| Crystal | Symmetry | Case | Functional | γ [mJ/(mol K²)] | expt. |
|---|---|---|---|---|---|
| LaYCo2Bi4 | P4/nmm | 2 + 2 superlattice | PBEsol+DMFT | 53.816 | - |
| cubic Ru₅Ni₃ | #229 | - | PBEsol+DMFT | 45.320 | - |
| TiGa2 | - | (001) film, about 12 Å thick, with Al for the outermost Ga | PBEsol+DMFT | 3.219 | - |
| Sc2Mo2C3 | C2/m | (001) surface, 5.2 Å film | PBEsol+DMFT | 11.396 | - |
| tetragonal FeGe₂ | #140 | under biaxial strain of +2.4% in the (110) plane | PBEsol+DMFT | 35.10 | - |
| cubic ScHfRh₂ | #225 | - | PBEsol+DMFT | 7.684 | - |
| hexagonal Co₉Ni₂Ir | #189 | - | PBEsol+DMFT | 180.8 | - |
| cubic AgCoZnGa | #216 | in the IrCoZnGa lattice | PBEsol+DMFT | 10.008 | - |
| hexagonal YVB₄ | #191 | - | PBEsol+DMFT | 3.444 | - |
| B2 RuAl | #221 | - | PBEsol+DMFT | 4.658 | - |
| orthorhombic Co₄Ni₅Pt | #38 | - | PBEsol+DMFT | 196.3 | - |
| tetragonal Ni₆GaAs | #123 | - | PBEsol+DMFT | 18.760 | - |
| tetragonal ZrWCoSi₂ | #119 | under biaxial strain of +3% in the (110) plane | PBEsol+DMFT | 28.070 | - |
| monoclinic MnVB₆ | #8 | - | PBEsol+DMFT | 15.328 | - |
| monoclinic RhAg₂F₈(100) | #12 | 9.6 Å thick layer | PBEsol+DMFT | 42.78 | - |
| hexagonal FeSi | #191 | - | PBEsol+DMFT | 32.14 | FeSi (cubic, P213): Sommerfeld coefficient = 5.1 mJ/(mol K²) (linear term below 0.1 K, from defect-induced carriers) |
| trigonal TiVSn₂S₈ | #164 | -3.6% biaxial strain parallel to (0001), zero out-of-plane strain | PBEsol+DMFT | 25.76 | - |
| trigonal NiCu₂(10-11) | #164 | 10.2 Å thick layer | PBEsol+DMFT | 9.534 | - |
| orthorhombic CoCd₂ | #70 | - | PBEsol+DMFT | 34.68 | - |
| monoclinic Zr₂TiC₂(010) | #12 | 7.0 Å thick layer | PBEsol+DMFT | 7.350 | - |
| CrW5Os2S8 | P1 | - | PBEsol+DMFT | 16.77 | - |
| VTa2Si2 | P4/mbm | - | PBEsol+DMFT | 10.735 | - |
| tetragonal CoNiP | #129 | +3% biaxial strain parallel to (100), zero out-of-plane strain | PBEsol+DMFT | 1.746 | - |
| hexagonal YRu₂Zn₃ | #191 | - | PBEsol+DMFT | 11.442 | - |